Calculated properties

At the r2SCAN level, Ti₃InB₄ in P6̄m2 (remark: the crystal is unstable) shows an energy liberated by reaction with solid Al of 0.51 eV per Al atom.
According to r2SCAN, orthorhombic nickel monosilicide in Pnma has an energy liberated by reaction with solid Al of 0.70 eV per Al atom and a relative mass increase Δm/m_0 for the first Al uptake step of 15.5 %.